Simulation summary

We ran r2SCAN+rVV10 on C2H8N4O4S2 [P-1] and found that its unit cell volume (Z = 2) is 378.0 Å³.